DFT results

HSE06 gives hexagonal Mo₃N₄W [P-6m2, No. 187] a cell volume V of 79.36 Å³ and a number of formula units Z of 1.

r2SCAN predicts that monoclinic BiIMgS₂ [C2/m, No. 12] has a cell volume V of 522.2 Å³ and a number of atoms in the cell of 20.

PET-OMat-S (machine-learned potential) gives tetragonal CaIn [I4/mmm, No. 139] a cell volume V of 459.2 Å³ and a number of atoms in the cell of 16.

r2SCAN predicts that monoclinic B₄CoTa₃ [P2₁/m, No. 11] has a cell volume V (16 atoms) of 165.1 Å³.

r2SCAN predicts that triclinic Br₂Cs₃CuF₃ [P-1, No. 2] has a cell volume V of 557.1 Å³ and a number of formula units Z of 2.

r2SCAN predicts that tetragonal LaO₆V₂Y [P4/mmm, No. 123] (remark: not the ground state; doubtful) has a cell volume V (Z = 1) of 115.3 Å³.

r2SCAN predicts that hexagonal MgO₂Zn [P-6m2, No. 187] has a cell volume V of 44.64 Å³ and a number of formula units Z of 1.

r2SCAN+rVV10 predicts that Cu3Au-type HfIr₃ has a cell volume V (Z = 1) of 60.68 Å³ and a volume per atom of 15.17 Å³.

BLYP gives rock-salt MgO a cell volume V of 77.75 Å³, a number of formula units Z of 4 and a volume per atom of 9.719 Å³.

r2SCAN+rVV10 gives NaFe4S4 [P2/m] a cell volume V (9 atoms) of 175.5 Å³.

PBE+D3(BJ) predicts that monoclinic SSeSn [C2/m, No. 12] has a cell volume V of 288.8 Å³ and a number of atoms in the cell of 12.

SevenNet-l3i5 (machine-learned potential) gives rhombohedral BaHgO₂ [R-3m, No. 166] a cell volume V (hexagonal axes, 12 atoms) of 302.5 Å³.

PBEsol predicts that rhombohedral As₂CuLa [R-3m, No. 166] has a cell volume V (hexagonal axes) of 244.1 Å³ and a number of formula units Z of 3.

LDA gives orthorhombic Hf₂N₂S [Immm, No. 71] a cell volume V (Z = 2) of 158.9 Å³ and a volume per atom of 15.89 Å³.

PBEsol predicts that orthorhombic In₂S₂Te [Immm, No. 71] has a cell volume V (10 atoms) of 268.1 Å³ and a volume per atom of 26.81 Å³.

PET-OMAD-S (machine-learned potential) predicts that vacancy-ordered double perovskite Rb2TeBr6 [Fm-3m] has a cell volume V (Z = 4) of 1236 Å³ and a volume per atom of 34.35 Å³.